First-principles data

We ran r2SCAN meta-GGA on GdZrAu2Ga2 [P-6m2, No. 187] and found that its 5d-projected electron count per Gd site in the occupied bands is 2.1, its mean energy of the filled gadolinium 5d states measured from the Fermi level is -2.57 eV, its 4f-projected electron count per Gd site in the occupied bands is 7.0, its mean energy of the filled gadolinium 4f states measured from the Fermi level is -5.69 eV, its 4d-projected electron count per Zr site in the occupied bands is 3.1 and its mean energy of the filled zirconium 4d states measured from the Fermi level is -2.49 eV.

We ran r2SCAN+rVV10 on CuAlI2Br2 [C2, No. 5] and found that its 3d-projected electron count per Cu site in the occupied bands is 9.9, its band center ε_3d − E_VBM of occupied Cu states is -0.69 eV, its 3p-projected electron count per Al site in the occupied bands is 1.7, its 5p-projected electron count per I site in the occupied bands is 5.3, its band center ε_5p − E_VBM of occupied I states is -2.60 eV and its 4p-projected electron count per Br site in the occupied bands is 5.4.

When Fe2Pt2Cu [C2/m, No. 12] is calculated with r2SCAN meta-GGA, the 3d-projected electron count per Fe site in the occupied bands is 6.5, the mean energy of the filled iron 3d states measured from the Fermi level is -3.39 eV, the 5d-projected electron count per Pt site in the occupied bands is 9.1, the mean energy of the filled platinum 5d states measured from the Fermi level is -3.80 eV, the 3d-projected electron count per Cu site in the occupied bands is 9.7 and the mean energy of the filled copper 3d states measured from the Fermi level is -2.88 eV.

When Zr4RuCu3 [P4/mmm, No. 123] is calculated with r2SCAN meta-GGA, the 4d-projected electron count per Zr site in the occupied bands is 3.2, the mean energy of the filled zirconium 4d states measured from the Fermi level is -2.20 eV, the 4d-projected electron count per Ru site in the occupied bands is 7.4, the mean energy of the filled ruthenium 4d states measured from the Fermi level is -2.70 eV, the 3d-projected electron count per Cu site in the occupied bands is 9.6 and the mean energy of the filled copper 3d states measured from the Fermi level is -3.39 eV.

When Cs2CdZnF6 [Fm-3m] is calculated with r2SCAN meta-GGA, the 5p-projected electron count per Cs site in the occupied bands is 5.9, the band center ε_5p − E_VBM of occupied Cs states is -4.85 eV, the 4d-projected electron count per Cd site in the occupied bands is 10, the band center ε_4d − E_VBM of occupied Cd states is -5.63 eV, the 3d-projected electron count per Zn site in the occupied bands is 10 and the band center ε_3d − E_VBM of occupied Zn states is -3.04 eV.

We ran r2SCAN+rVV10 on SnN2I2 [C2/m, No. 12] and found that its 5p-projected electron count per I site in the occupied bands is 5.2 and its band center ε_5p − E_VBM of occupied I states is -1.97 eV.

We ran r2SCAN meta-GGA on CaSc3Pd4 [P4/mmm, No. 123] and found that its 3d-projected electron count per Sc site in the occupied bands is 1.7, its mean energy of the filled scandium 3d states measured from the Fermi level is -2.47 eV, its 4d-projected electron count per Pd site in the occupied bands is 9.4 and its mean energy of the filled palladium 4d states measured from the Fermi level is -3.52 eV.

When ordered ZnGa1.5Al0.5 [P2_1/m, No. 11] is calculated with r2SCAN meta-GGA, the 3p-projected electron count per Al site in the occupied bands is 2.2 and the mean energy of the filled aluminum 3p states measured from the Fermi level is -4.52 eV.